Computed values

In4Al3P4Sb3 (R3m)
functional: r²SCAN
cell volume (hexagonal axes, 42 atoms): 1142 Å³

Cs2TiCl2Br4 (I4/mmm)
functional: r²SCAN
unit cell volume: 607.5 Å³
number of formula units Z: 2

Mn2Pd (Pnma)
functional: r²SCAN
unit cell volume: 177.1 Å³
number of formula units Z: 4
volume per atom: 14.76 Å³

α-WCl6
functional: revPBE
remark: it relaxed far from the starting structure
unit cell volume (hexagonal axes): 1169 Å³
number of atoms in the cell: 21
volume per atom: 55.69 Å³

Ta3PdSe (P4/nmm)
functional: GGA-PBE
cell volume V (Z = 2): 191.0 Å³

TiPN3 (Amm2)
functional: r²SCAN
unit cell volume (10 atoms): 127.4 Å³

FeCoB2 (Pmn21)
functional: MACE-MPA-0 (machine-learned potential)
conventional cell volume (8 atoms): 61.77 Å³

PbSn2ZnTe4 (Pmm2)
functional: r²SCAN
volume of the unit cell: 255.9 Å³
number of formula units Z: 1

Ga2Se2Te (R-3m)
functional: LDA
unit-cell volume (hexagonal axes, 15 atoms): 334.7 Å³

CaPd5Sb2 (Immm)
functional: r²SCAN
unit-cell volume (16 atoms): 312.3 Å³

HBO2 (P212121)
functional: r2SCAN+rVV10
unit cell volume (16 atoms): 108.3 Å³

MnPd3Be (Pm-3m)
functional: r²SCAN
volume of the conventional unit cell (5 atoms): 73.35 Å³

ZrSiC2 (R3m)
functional: SCAN+rVV10
volume of the conventional unit cell (hexagonal axes, Z = 3): 159.1 Å³

In (Im-3m)
functional: GGA-PBEsol
volume of the conventional unit cell (2 atoms): 51.67 Å³

WMoGe2Si2 (Amm2)
functional: LDA
conventional cell volume: 166.2 Å³
number of formula units Z: 2

MnIrS4 (P21/c)
functional: r²SCAN
cell volume (12 atoms): 170.4 Å³
volume per atom: 14.20 Å³

BaP2HfO6 (R-3)
functional: HSE
volume of the conventional unit cell (hexagonal axes): 450.1 Å³
number of atoms in the cell: 30

MgScPd6 (P4/mmm)
functional: HSEsol
conventional cell volume: 120.6 Å³
number of atoms in the cell: 8

Co2TaAsO6 (P-3)
functional: r2SCAN+U+rVV10
cell volume V (Z = 2): 242.2 Å³
volume per atom: 12.11 Å³

Lu3TlC (Pm-3m)
functional: r²SCAN
unit cell volume (Z = 1): 107.2 Å³
volume per atom: 21.43 Å³

ScMnCu2 (P4/mmm)
functional: LDA
unit cell volume (Z = 1): 51.33 Å³

Sb3InO4Se2 (Amm2)
functional: GGA-PBEsol
volume of the unit cell: 331.3 Å³
number of formula units Z: 2

NbMoVCrC2 (P4mm)
functional: LAK
volume of the conventional unit cell (Z = 1): 71.44 Å³
volume per atom: 11.91 Å³

Ba2CoPdN (P4/mmm)
functional: SG4
unit cell volume: 109.6 Å³
number of formula units Z: 1

CdVAsO6 (P-1)
functional: PET-MAD-S 1.6 (machine-learned potential)
volume of the conventional unit cell: 215.5 Å³
number of atoms in the cell: 18

CuAu-ordered GaAlN2
functional: GGA-PBEsol
unit cell volume: 43.72 Å³
number of formula units Z: 1

Ag7Al (Pmmm)
functional: GFN1-xTB (tight binding)
remark: doubtful: it relaxed to a cell whose proportions differ from the given one's by over 8%
cell volume V: 147.8 Å³
number of formula units Z: 1

Ti5CuNi2 (P4/mmm)
functional: MACE-MPA-0 (machine-learned potential)
cell volume V: 230.5 Å³
number of formula units Z: 2

Ta2GeSn (P3m1)
functional: rVV10
cell volume V: 94.12 Å³
number of formula units Z: 1
volume per atom: 23.53 Å³

Pb3ZrNb2O9 (Cmm2)
functional: MACE-MPA-0 (machine-learned potential)
unit-cell volume (Z = 2): 439.4 Å³

Fe3Co4Si (I4/mmm)
functional: r²SCAN
unit cell volume: 358.9 Å³
number of atoms in the cell: 32

NaSrP (F-43m)
functional: PET-OMAD-S (machine-learned potential)
unit cell volume: 341.3 Å³
number of formula units Z: 4